First-principles data

At the SevenNet-l3i5 (machine-learned potential) level, ordered CuInS1.5Se0.5 (space group C2) shows a unit cell volume of 361.5 Å³ and a number of atoms in the cell of 16.
According to SCAN, ordered GaAs0.75P0.25 (space group P-43m) has a unit-cell volume of 176.9 Å³, a number of atoms in the cell of 8 and a volume per atom of 22.11 Å³.
At the CHGNet 0.3.0 (machine-learned potential) level, Ca3SrNb2O9 (space group P-3m1) shows a unit cell volume (15 atoms) of 233.5 Å³ and a volume per atom of 15.57 Å³.
At the r2SCAN+rVV10 level, TbSbTe (space group P4/nmm) shows a unit cell volume (6 atoms) of 167.3 Å³ and a volume per atom of 27.88 Å³.
According to r2SCAN meta-GGA, CaPdGe (space group P63/mmc) has a cell volume V of 125.6 Å³ and a number of formula units Z of 2.
At the r2SCAN meta-GGA level, Zr5Bi (space group C2/m) shows a unit-cell volume (12 atoms) of 280.7 Å³.
According to MACE-MPA-0 (machine-learned potential), MgGeSi2O6 (space group R3) (remark: doubtful: it relaxed to a cell whose proportions differ from the given one's by over 8%) has a cell volume V (hexagonal axes, 30 atoms) of 360.5 Å³.
According to DFT (PBEsol), TaCoPtAl (space group Pmma) has a conventional cell volume (8 atoms) of 113.0 Å³.
At the PET-OMAD-S+D3(BJ) (machine-learned potential) level, Ca2MgAsSb (space group Cmc21) shows a cell volume V (Z = 4) of 514.0 Å³.
According to MACE-MPA-0+D3(BJ) (machine-learned potential), wurtzite GaAs (space group P63mc) has a unit cell volume (4 atoms) of 91.77 Å³ and a volume per atom of 22.94 Å³.
At the PBE+D3(BJ) level, K3TeH (space group Pm-3m) shows a unit cell volume (Z = 1) of 146.7 Å³.
At the r2SCAN meta-GGA level, YNb4N3 (space group R-3m) shows a unit-cell volume (hexagonal axes) of 329.3 Å³ and a number of atoms in the cell of 24.